Compound	Symmetry	Theory	Result
eulytine (bismuth orthosilicate)	-	PBEsol	unit cell volume 1087 Å³; number of formula units Z 4; volume per atom 14.30 Å³
monoclinic BiEu2Na3S6	C2/m, No. 12	HSE06	unit cell volume 569.4 Å³; number of atoms in the cell 24
monoclinic VBe2O3F3	C2, No. 5	r²SCAN	unit cell volume 518.4 Å³; number of atoms in the cell 36; volume per atom 14.40 Å³
tetragonal diiron arsenide (Fe2As)	P4/nmm, No. 129	HSE06+D3	unit cell volume 81.96 Å³; number of atoms in the cell 6; volume per atom 13.66 Å³
Hf5Pt4Au	P4/mmm	PET-OMat-S (machine-learned potential)	unit cell volume (10 atoms) 186.5 Å³; volume per atom 18.65 Å³
orthorhombic Ag3Ru3MoW	Amm2, No. 38	TM	unit cell volume 242.3 Å³; number of atoms in the cell 16
tetragonal Pd2Ta5	I4/mmm, No. 139	r²SCAN	unit cell volume (Z = 2) 240.5 Å³
BiScSe	P4/nmm	r²SCAN	unit cell volume 154.0 Å³; number of formula units Z 2
hexagonal Ni3Ru5	P-6m2, No. 187	PBEsol	unit cell volume 99.25 Å³; number of formula units Z 1; volume per atom 12.41 Å³
SnO2	Fddd	PBEsol	unit cell volume 1099 Å³; number of atoms in the cell 48
tetragonal Nb2Te	P4/nmm, No. 129	r²SCAN+rVV10	unit cell volume 129.5 Å³; number of formula units Z 2
tetragonal K2Cl2O4	P4/nmm, No. 129	r²SCAN	unit cell volume 362.1 Å³; number of atoms in the cell 16